Calculated properties

Compound & Space group & Case & Theory & DP constant for holes [eV] \\
\hline
BaP$_{2}$Si & C2/c & temperature: 600, bands: hse06, carriers: holes, doping: 19 & strained cells' levels (r2SCAN, without spin-orbit coupling) & 1.9 \\
ordered HgAs$_{0.5}$P$_{1.5}$ & Pc & temperature: 600, bands: hse06, carriers: holes, doping: 19 & strained cells' levels (r2SCAN, without spin-orbit coupling) & 2.1 \\